Simulation summary

triclinic SbAs7Cl20 [P1]
functional: rev-vdW-DF2
magnetic moment: 0.0 μB/atom